First-principles data

crystal; space group; method; result
As4Be2GeSn; I-4; hybrid DFT (HSE06); "unit cell volume 334.6 Å³; number of formula units Z 2"
Ag2Pt3; I4/mmm; DFT (r2SCAN); volume of the unit cell (Z = 2) 159.7 Å³
C16H12O5S; P-1; r2SCAN+rVV10; "unit cell volume 658.9 Å³; number of atoms in the cell 68; volume per atom 9.690 Å³"
Lu2Ni3B6; Cmmm; DFT (r2SCAN); unit-cell volume (Z = 2) 221.1 Å³
In3Li3PdPt3SnTi4; Cm; r2SCAN+rVV10; "volume of the unit cell 493.8 Å³; number of formula units Z 2; volume per atom 16.46 Å³"
Cl6OSW; P1; r2SCAN+rVV10; "cell volume 218.2 Å³; number of atoms in the cell 9"
CdGaSc; P-6m2; DFT (PBEsol); "volume of the conventional unit cell (Z = 1) 56.97 Å³; volume per atom 18.99 Å³"
chalcopyrite zinc tin arsenide; -; HSE06+D3; unit cell volume (16 atoms) 390.9 Å³